Simulation summary

Within rev-vdW-DF2, monoclinic CdSn₂O₂Cl₂ (No. 12) is found to have an average volume per atom of 21.3 A^3/atom.
Within r²SCAN with HSE06 band edges, a Ti substitutional on Zn in cubic zinc selenide is found to have a (2+/1+) charge transition level above the VBM of 0.66 eV, a (2+/1+) charge transition level below the CBM of 1.76 eV, a (1+/0) charge transition level above the VBM of 1.47 eV and a (1+/0) charge transition level below the CBM of 0.95 eV. In the lab, ZnSe (F-43m) shows a defect level above the valence band of 1.75 eV (for Ti, donor (0/+), substitutional on cation site).
A15 trimolybdenum silicide ((001) in-plane biaxial strain of +3%, no out-of-plane cell relaxation) was studied in rMS-RPBEl (remark: doubtful), where its DOS within ~0.2 eV of EF equals 0.519 states/eV per atom.
tetragonal Rb₂ReClF₅ (No. 107) was studied in DFT-r2SCAN, where its hole effective mass in the ab plane equals 21 m₀.
Within DFT-r2SCAN, tetragonal Nb₄FeP (No. 97) is found to have a total magnetic moment per atom of 0.00 Bohr magnetons per atom.
Within r²SCAN with HSE06 band edges, a Li substitutional on Mg in tetragonal magnesium boron nitride (No. 123) (Wyckoff position 2h (0.5, 0.5, 0.26), at the chemical potential limit most favourable to the defect) (remark: further charges may be stable) is found to have an E_form at the VBM (q = 0) of 0.55 eV and an E_form at the VBM (q = -1) of 1.15 eV.
Within DFT-r2SCAN, monoclinic CsAlTe₂ (No. 15) (temperature: 300) is found to have a largest eigenvalue of κ_lat (r2SCAN, phonon BTE, T = 300 K) of 0.55 W/(m·K), an isotropic average of the lattice thermal conductivity tensor at 300 K without isotopic disorder (phonon Boltzmann equation, r2SCAN meta-GGA) of 0.45 W/(m·K), a 4-phonon to total scattering rate ratio for heat-carrying modes (phonon BTE, r2SCAN, 300 K) of 16.9 %, a phonon mean free path at 50% cumulative lattice thermal conductivity at 300 K (BTE, r2SCAN) of 16.2 nm, a κ_lat along the a axis at 300 K from the phonon Boltzmann equation in r2SCAN of 0.54 W/(m·K) and a b-axis κl at T = 300 K obtained by solving the BTE with the r²SCAN functional of 0.54 W/(m·K).
The 119Sn Mössbauer spectrum of rhombohedral Ga₁₂Al₆Sn (No. 166) was studied in DFT-r2SCAN, where its Sn isomer shift δ (vs. CaSnO₃ or SnO₂) equals 2.23 mm/s and its quadrupole splitting ΔEQ of Sn equals 0.03 mm/s.
Ta2Fe3Ni (R-3m) was studied in DFT (LDA), where its total magnetic moment per atom equals 0.49 Bohr magnetons per atom.
monoclinic indium(III) telluride (No. 9) was studied in GW (G₀W₀@r²SCAN), where its calculated band-gap energy equals 1.41 eV. When In2Te3 (α, F-43m) is measured, the band gap is 1.1 eV (298 K).
monoclinic Ca₂Mg₃Pt₂Sn (No. 8) was studied in DFT-r2SCAN, where its maximum ρλ over the transport axes equals 50.7 ×10⁻¹⁶ Ω m².
Within r²SCAN shifted to the HSE06 gap, A-type praseodymium(III) oxide (No. 164) (remark: 4f levels left out) is found to have a photon energy at which the direct absorption coefficient reaches 1 μm⁻¹ of 5.77 eV, a calculated absorption onset relative to the band gap of 0.59 eV, a photon energy at which the direct absorption coefficient reaches 10 μm⁻¹ of 5.93 eV, an α at 589 nm (direct transitions only) of 0.00 per μm and a η_max of an ideal 0.5 μm thick solar cell (direct transitions only) of 0.0 %.